{"compound": "K₃CeAs₂S₈", "space_group": "P2₁/c, #14", "system": "with the lattice vectors of K₃CeP₂S₈", "method": "PBEsol+SOC", "total magnetic moment per atom [μ_B/atom]": 0.07}
{"compound": "Cr₂Rh₆Pd", "space_group": "C2/m, #12", "method": "r2SCAN meta-GGA", "total magnetic moment per atom [μ_B/atom]": 0.31}
{"compound": "Mn₂HfSe₆", "space_group": "C2/m, #12", "method": "r2SCAN+rVV10", "total magnetic moment per atom [μ_B/atom]": 0.00}
{"compound": "Na₂MnGe₂Se₆", "space_group": "I4/mcm, #140", "method": "HSEsol", "remark": "in its own antiferromagnetic order", "total magnetic moment per atom [μ_B/atom]": 0.00}
{"compound": "K₂Cu₃P₄O₁₂F₄", "space_group": "P2₁/c, #14", "method": "r2SCAN+U", "total magnetic moment per atom [μ_B/atom]": 0.04}
{"compound": "Ti₃Co", "space_group": "I4̄2m, #121", "method": "r2SCAN meta-GGA", "total magnetic moment per atom [μ_B/atom]": 0.00}
{"compound": "Sr2GaSbO6", "space_group": "I4/m", "method": "r2SCAN meta-GGA", "total magnetic moment per atom [μ_B/atom]": 0.00}
{"compound": "CoAlNO", "space_group": "Pmc21", "method": "TASK", "remark": "not the ground state", "total magnetic moment per atom [μ_B/atom]": 0.75}
{"compound": "Sr₂ZrIrO₆", "space_group": "P2₁/c, #14", "method": "r2SCAN meta-GGA", "total magnetic moment per atom [μ_B/atom]": 0.10}
{"compound": "WNi₇", "space_group": "Fm3̄m, #225", "method": "DFT-LDA", "remark": "doubtful", "total magnetic moment per atom [μ_B/atom]": 0.00}
{"compound": "TlCu(SeO₄)(OH)", "space_group": "P2₁/m, #11", "method": "r2SCAN meta-GGA", "total magnetic moment per atom [μ_B/atom]": 0.00}
{"compound": "PbEuI₄", "space_group": "C2/m, #12", "method": "r2SCAN+rVV10", "total magnetic moment per atom [μ_B/atom]": 1.17}